DFT results

When PdCu3 in P63/mmc is calculated with MACE-MPA-0 (machine-learned potential), the volume of the unit cell is 103.2 Å³ and the number of formula units Z is 2.
When Si7C in Pmm2 is calculated with GFN1-xTB (tight binding), the volume of the unit cell (Z = 1) is 150.4 Å³.
When KAcSeTe in R3m is calculated with PET-OMat-S (machine-learned potential), the volume of the unit cell (hexagonal axes, Z = 3) is 462.8 Å³ and the volume per atom is 38.57 Å³.
We ran r²SCAN on AuK4RbP2 in No. 166 and found that its volume of the unit cell (hexagonal axes) is 733.8 Å³ and its number of atoms in the cell is 24.